Calculated properties

With r²SCAN+rVV10, we obtain for Ba2IrZn (R3m, rhombohedral) a bulk modulus B_0 of 22 GPa. With DFT (r2SCAN), we obtain for La2Ni2SbP (P-6m2, hexagonal) a formation energy from the elements of -1.1 eV/atom.